Computed values

NiSi2Ta2 (#71); r²SCAN; min. optical phonon freq. at Γ (imag. as negative): 90.61 cm⁻¹
Ag2CuAl (Imm2); GGA-PBEsol; min. optical phonon freq. at Γ (imag. as negative): 59.08 cm⁻¹
Ge5Si2C (Cmm2), at 8 GPa; PET-OMat-S (machine-learned potential); min. optical phonon freq. at Γ (imag. as negative): 76.72 cm⁻¹
CGd3Sc (#221); MACE-MPA-0 (machine-learned potential); min. optical phonon freq. at Γ (imag. as negative): 78.37 cm⁻¹
Cu2InLaO4 (#164), biaxially strained by +3% in the (0001) plane; HSE; min. optical phonon freq. at Γ (imag. as negative): 31.85 cm⁻¹
BaSr2O3 (Immm); MACE-MPA-0 (machine-learned potential); min. optical phonon freq. at Γ (imag. as negative): -153.6 cm⁻¹
Hf2FeSi (Pmmn); MACE-MPA-0 (machine-learned potential); min. optical phonon freq. at Γ (imag. as negative): 68.90 cm⁻¹
BaN2O2Sr4 (#12); HSE; min. optical phonon freq. at Γ (imag. as negative): -62.90 cm⁻¹
AgHfZn2 (#225); r²SCAN; min. optical phonon freq. at Γ (imag. as negative): 114.0 cm⁻¹
CGe3PbSi3 (#25); GFN1-xTB (tight binding); min. optical phonon freq. at Γ (imag. as negative): 53.96 cm⁻¹
CGaHfNb (#164); SevenNet-l3i5 (machine-learned potential); min. optical phonon freq. at Γ (imag. as negative): 56.32 cm⁻¹
As4MgNa2Rb2Zn3 (#42), under 3 GPa; r²SCAN; min. optical phonon freq. at Γ (imag. as negative): 77.39 cm⁻¹
Pd6In3Tl2Ga (Cmmm); r²SCAN; min. optical phonon freq. at Γ (imag. as negative): 31.02 cm⁻¹
FScSe (#12), keeping the InSeF lattice; SevenNet-l3i5+D3(BJ) (machine-learned potential); min. optical phonon freq. at Γ (imag. as negative): 56.51 cm⁻¹
CaLaSbTe (R3m); PET-OMAD-S (machine-learned potential); min. optical phonon freq. at Γ (imag. as negative): 88.51 cm⁻¹
MoSi2Ti (#12); GGA-PBEsol; min. optical phonon freq. at Γ (imag. as negative): -86.03 cm⁻¹
GaInPSb (#156), +6.75% shear, axes [0001] and [1-100]; MACE-MPA-0 (machine-learned potential); min. optical phonon freq. at Γ (imag. as negative): 51.33 cm⁻¹
GeIr (#198); r²SCAN; min. optical phonon freq. at Γ (imag. as negative): 89.02 cm⁻¹
CdZn2In2O6 (R3m), at 2.5 GPa; GGA-PBEsol; min. optical phonon freq. at Γ (imag. as negative): 39.18 cm⁻¹
PtRh5 (#123); PET-OMAD-S (machine-learned potential); min. optical phonon freq. at Γ (imag. as negative): 90.68 cm⁻¹
Y4Ge2N (I4/mmm); GGA-PBEsol; min. optical phonon freq. at Γ (imag. as negative): 96.03 cm⁻¹
NaCuC2 (P4/mmm), -0.5% uniaxial strain along [100]; GGA-PBEsol; min. optical phonon freq. at Γ (imag. as negative): 93.59 cm⁻¹
RhCu2Al (P4/mmm); PET-OMAD-S (machine-learned potential); min. optical phonon freq. at Γ (imag. as negative): 169.8 cm⁻¹
Ir5V (#65); GGA-PBEsol; min. optical phonon freq. at Γ (imag. as negative): 114.4 cm⁻¹